KCuTe2 (P4/nmm) was studied in r²SCAN+rVV10, where its cell volume (Z = 2) equals 229.5 Å³.